[r²SCAN] CaBi2SnO8 (space group Cmmm): average on-site IFC (Ca) = 181 N/m, average on-site IFC (Bi) = 406 N/m, average on-site IFC (Sn) = 354 N/m, average on-site IFC (O) = 184 N/m
[r²SCAN] lanthanum indium germanide La2InGe2 (space group P4/mbm): average on-site IFC (La) = 91 N/m, average on-site IFC (In) = 44 N/m, average on-site IFC (Ge) = 83 N/m
[r²SCAN] TiMnCoSn (space group F-43m): average on-site IFC (Ti) = 98 N/m, average on-site IFC (Mn) = 119 N/m, average on-site IFC (Co) = 67 N/m, average on-site IFC (Sn) = 169 N/m
[r²SCAN] VSr2O4Cl (space group Pbcm): average on-site IFC (Sr) = 105 N/m, average on-site IFC (V) = 838 N/m, average on-site IFC (O) = 233 N/m, average on-site IFC (Cl) = 46 N/m
[r²SCAN] Cs2Al2O9P2 (space group P-1): average on-site IFC (Cs) = 29 N/m, average on-site IFC (Al) = 475 N/m, average on-site IFC (P) = 1046 N/m, average on-site IFC (O) = 363 N/m
[r²SCAN] magnesium tetraboride (space group Pnma): average on-site IFC (Mg) = 96 N/m, average on-site IFC (B) = 331 N/m
[r²SCAN] V2Sr3H2O5 (space group Immm): average on-site IFC (Sr) = 118 N/m, average on-site IFC (V) = 289 N/m, average on-site IFC (O) = 160 N/m, average on-site IFC (H) = 78 N/m
[r²SCAN] nickel digermanide (space group Cmce): average on-site IFC (Ni) = 111 N/m, average on-site IFC (Ge) = 112 N/m